LiCrO₂ (lithium chromium oxide) [I4₁/amd, no. 141] by r²SCAN+U -> net magnetic moment 0.00 μB/formula unit
calcium chromium arsenide CaCr₂As₂ [P3̄m1, no. 164] by SCAN (remark: not the ground state) -> net magnetic moment 8.00 μB/formula unit
FeNi2Pd2Cu3 [P4mm] by PBEsol (remark: another spin order may be lower) -> net magnetic moment 4.11 μB/formula unit
CuSnO₃ (copper stannate) [R32, no. 155] by LDA (remark: another spin order may be lower) -> net magnetic moment 1.02 μB/formula unit